Simulation summary

trigonal CeLi2N2 (P-3m1), conduction electrons / HSE06+SOC (remark: The electrons are so heavy that they may hop rather than move in bands, which the calculation assumes) / thermoelectric power (TEP) at 900 K with doping of 1e+18 per cubic centimetre -915 μV K⁻¹ / thermoelectric power (TEP) at 900 K with doping of 1e+19 per cubic centimetre -717 μV K⁻¹ / thermoelectric power (TEP) at 900 K with doping of 1e+20 per cubic centimetre -519 μV K⁻¹ / thermoelectric power (TEP) at 900 K with doping of 1e+21 per cubic centimetre -320 μV K⁻¹